Calculated properties

Compound	Symmetry	System	Method	Remark	Surface formation energy [J/m2]
Ba3Hf2Se7	I4/mmm	(100) surface	r²SCAN	-	0.5
(010) monoclinic AgZnGaTe3 surface	Cm	4.3-Å-thick slab	AM05	doubtful: it includes the strain energy of another functional's geometry	0.2
(100) tetragonal SmPt2Si2 surface	P4/nmm	SmPt2Si2 termination above SmPt2Si2	r²SCAN	-	1.4
(021) monoclinic KEr(SO4)2 surface	P21/c	K (out of KS) termination above O, O, K, O, S (out of KS) and S	r²SCAN	-	0.5
ZnPo	F-43m	(110) surface	r²SCAN+rVV10	-	0.4
(110) tetragonal LiSmMo2O8 surface	I-4	-	r²SCAN	-	0.8
V2O5	Cmm2	(130) surface	r²SCAN	-	0.4
(001) tetragonal AuPO4 surface	P4/n	-	r²SCAN+D4	-	0.1
(010) orthorhombic Sr2Cu5Al5 surface	Cmmm	-	r²SCAN	-	1.1
(111) L21 Ru2FeSi surface	-	half a plane of Si termination above Ru	r²SCAN	-	3.0
La11Mn3C18	R-3	(11-20) surface, ending in half a plane of La over 3 C	r²SCAN	-	1.2
Mg3Zn12GeF32	Cmmm	(100) surface	r²SCAN+rVV10	-	0.7